How well do first-principles methods describe hexagonal close-packed Zr?

Entropy at 300 K
- calculated, GGA-PBEsol: 40.93 J/(K mol Zr)
- calculated, PET-OMAD-S (machine-learned potential): 39.32 J/(K mol Zr)
- calculated, GGA-PBE: 41.05 J/(K mol Zr)
- measured: 38.99 J/(mol K) (standard entropy, 298.15 K)
- measured: 39 J/(mol K) (standard entropy, 298 K)
- measured: 38.91 J/(mol K) (standard entropy, 298 K)

Heat capacity at 300 K
- calculated, GGA-PBE: 25.09 J/(K mol Zr)
- calculated, PET-OMAD-S (machine-learned potential): 24.28 J/(K mol Zr)
- calculated, r²SCAN: 24.8 J/(K mol Zr)
- calculated, GGA-PBEsol: 25 J/(K mol Zr)
- measured: 25.2 J/(mol K) (heat capacity, α, 300 K)

Grüneisen parameter at 300 K
- calculated, r²SCAN: 0.98
- calculated, PET-OMAD-S (machine-learned potential): 0.981
- calculated, GGA-PBE: 1.03
- calculated, GGA-PBEsol: 0.864
- measured: 0.9 (high-temperature harmonic limit, corrected to fixed volume, thermal expansion and bulk modulus)
- measured: 0.83